CaAg2O4 (I41/a), N on O's site, in equilibrium with the phases into which the crystal would decompose
functional: r2SCAN with HSE06 band edges
formation energy with Fermi level at valence band top (charge +2): 2.18 eV
formation energy with Fermi level at valence band top (charge +1): 3.14 eV
formation energy with Fermi level at valence band top (charge 0): 4.31 eV
formation energy with Fermi level at valence band top (charge -1): 6.83 eV

TlHCO2 (thallium formate) (Pnna), Cu_{i}, in the growth limit that most favours this defect
functional: r2SCAN with HSE06 band edges
remark: further charges may be stable
formation energy with Fermi level at valence band top (charge 0): 2.64 eV
formation energy with Fermi level at valence band top (charge -1): 5.64 eV

tetragonal erbium pyrogermanate, N_{O}, 8b lattice site, (x, y, z) = (0.06, 0.66, 0.18), growth limit where this defect forms most easily
functional: r2SCAN with HSE06 band edges
formation energy with Fermi level at valence band top (charge 0): 3.36 eV
formation energy with Fermi level at valence band top (charge -1): 5.88 eV

Tl3Cu3Ta2S8 (C2), Ta on Cu's site, site 4c at 0.13 0.25 0.68, in the growth that favours it most
functional: r2SCAN+rVV10 with HSE06 band edges
formation energy with Fermi level at valence band top (charge +3): 1.08 eV
formation energy with Fermi level at valence band top (charge +2): 1.09 eV
formation energy with Fermi level at valence band top (charge +1): 1.81 eV
formation energy with Fermi level at valence band top (charge 0): 3.25 eV
formation energy with Fermi level at valence band top (charge -1): 5.60 eV
formation energy with Fermi level at valence band top (charge -2): 8.27 eV

Sb2AsS2 (C2/m), O_{S}, Wyckoff position 4i (0.4, 0, 0.07), at the chemical potential limit that most favours the defect
functional: r2SCAN+rVV10 with HSE06 band edges
remark: further charges may be stable
formation energy with Fermi level at valence band top (charge 0): 0.48 eV

HgZn2Se3 (Cc), interstitial Se, in the growth that favours it most
functional: r2SCAN+rVV10 with HSE06 band edges
formation energy with Fermi level at valence band top (charge +2): 1.66 eV
formation energy with Fermi level at valence band top (charge +1): 1.70 eV
formation energy with Fermi level at valence band top (charge 0): 2.08 eV
formation energy with Fermi level at valence band top (charge -1): 4.33 eV

ordered Sb2Se0.75S2.25 (P-1), N_{Se}, Wyckoff position 2i (0.27, 0.3, 0.29), at the chemical potential limit that most favours the defect
functional: r2SCAN+rVV10 with HSE06 band edges
remark: further charges may be stable
formation energy with Fermi level at valence band top (charge +1): 2.77 eV
formation energy with Fermi level at valence band top (charge -1): 3.07 eV

BiSiTe3 (P-31m), Si vacancy, in the growth that favours it most
functional: r2SCAN+rVV10 with HSE06 band edges
remark: further charges may be stable
formation energy with Fermi level at valence band top (charge +2): 1.07 eV
formation energy with Fermi level at valence band top (charge +1): 1.27 eV
formation energy with Fermi level at valence band top (charge 0): 1.41 eV
formation energy with Fermi level at valence band top (charge -2): 1.84 eV
formation energy with Fermi level at valence band top (charge -3): 2.86 eV
formation energy with Fermi level at valence band top (charge -4): 4.02 eV

monoclinic silver carbonate, Cl_{O}, 2e (0.97, 0.25, 0.96), μi from equilibrium with the host's decomposition phases
functional: r2SCAN with HSE06 band edges
remark: further charges may be stable
formation energy with Fermi level at valence band top (charge 0): 3.36 eV
formation energy with Fermi level at valence band top (charge -1): 5.58 eV

CdGaSbS (R3m), Sb_{S}, in the growth limit that most favours this defect
functional: r2SCAN+rVV10 with HSE06 band edges
formation energy with Fermi level at valence band top (charge 0): 0.79 eV
formation energy with Fermi level at valence band top (charge -1): 0.82 eV

SrMg2Sb2 (P-3m1), Li_{Mg}, in the growth limit that most favours this defect
functional: r2SCAN+rVV10 with HSE06 band edges
formation energy with Fermi level at valence band top (charge 0): 0.67 eV
formation energy with Fermi level at valence band top (charge -1): 0.70 eV

RbDyS2 (R-3m), Zr_{Dy}, in the growth limit that most favours this defect
functional: r2SCAN+rVV10 with HSE06 band edges
remark: further charges may be stable
formation energy with Fermi level at valence band top (charge +1): -2.14 eV
formation energy with Fermi level at valence band top (charge 0): 0.30 eV
formation energy with Fermi level at valence band top (charge -1): 3.63 eV

zircon-type scandium phosphate, C_{O}, in the growth limit that most favours this defect
functional: r2SCAN with HSE06 band edges
remark: further charges may be stable
formation energy with Fermi level at valence band top (charge -2): 13.00 eV

ordered Cd0.25Zn0.75Se (P-4m2), Se_{Zn}, Wyckoff position 1d (0, 0, 0.5), growth conditions most favorable for the defect
functional: r2SCAN+rVV10 with HSE06 band edges
formation energy with Fermi level at valence band top (charge +2): 0.92 eV
formation energy with Fermi level at valence band top (charge +1): 1.07 eV
formation energy with Fermi level at valence band top (charge 0): 1.70 eV
formation energy with Fermi level at valence band top (charge -1): 3.39 eV
formation energy with Fermi level at valence band top (charge -2): 5.12 eV

ScI3 (R-3), interstitial Cu, in the growth that favours it most
functional: r2SCAN+rVV10 with HSE06 band edges
remark: further charges may be stable
formation energy with Fermi level at valence band top (charge +2): -0.74 eV
formation energy with Fermi level at valence band top (charge +1): -0.57 eV
formation energy with Fermi level at valence band top (charge 0): 1.88 eV

Zr2N2Se (P63/mmc), Se_{i}, in the growth limit that most favours this defect
functional: r2SCAN with HSE06 band edges
remark: further charges may be stable
formation energy with Fermi level at valence band top (charge +2): 5.07 eV
formation energy with Fermi level at valence band top (charge +1): 5.64 eV
formation energy with Fermi level at valence band top (charge 0): 6.12 eV

kyanite-type Al2GeO5, V_{Al}, Wyckoff position 2i (0.04, 0.32, 0.3), at the chemical potential limit that most favours the defect
functional: r2SCAN with HSE06 band edges
remark: further charges may be stable
formation energy with Fermi level at valence band top (charge +2): 4.90 eV
formation energy with Fermi level at valence band top (charge -2): 9.74 eV
formation energy with Fermi level at valence band top (charge -3): 13.12 eV

Ho2Si4CN6 (P21/c), P_{C}, in the growth limit that most favours this defect
functional: r2SCAN with HSE06 band edges
remark: further charges may be stable
formation energy with Fermi level at valence band top (charge +1): 0.31 eV
formation energy with Fermi level at valence band top (charge 0): 4.11 eV
formation energy with Fermi level at valence band top (charge -1): 8.32 eV

ordered CuInTe1.5S0.5 (C2), V_{In}, in the growth limit that most favours this defect
functional: r2SCAN+rVV10 with HSE06 band edges
formation energy with Fermi level at valence band top (charge 0): 2.17 eV
formation energy with Fermi level at valence band top (charge -1): 2.20 eV
formation energy with Fermi level at valence band top (charge -2): 2.54 eV
formation energy with Fermi level at valence band top (charge -3): 3.19 eV

Li5AlO4 (Pbca), Cl on O's site, site 8c at 0.23 0.24 0.75, in the growth that favours it most
functional: r2SCAN with HSE06 band edges
formation energy with Fermi level at valence band top (charge +1): -2.25 eV

CdInPSe (R3m), Li_{Cd}, in the growth limit that most favours this defect
functional: r2SCAN+rVV10 with HSE06 band edges
formation energy with Fermi level at valence band top (charge +1): 2.16 eV
formation energy with Fermi level at valence band top (charge 0): 1.41 eV
formation energy with Fermi level at valence band top (charge -1): 1.46 eV

BaAuSF (Cmme), La_{Ba}, in the growth limit that most favours this defect
functional: r2SCAN with HSE06 band edges
remark: further charges may be stable
formation energy with Fermi level at valence band top (charge +1): -0.12 eV

RhGeTe (Pbca), V_{Te}, in the growth limit that most favours this defect
functional: r2SCAN with HSE06 band edges
remark: further charges may be stable
formation energy with Fermi level at valence band top (charge +2): 1.84 eV
formation energy with Fermi level at valence band top (charge +1): 2.18 eV

Gd2S3-type yttrium oxide, F_{O}, 4c site (0.03, 0.25, 0.39), most favorable growth conditions for this defect
functional: r2SCAN with HSE06 band edges
formation energy with Fermi level at valence band top (charge +1): -3.85 eV
formation energy with Fermi level at valence band top (charge 0): 0.41 eV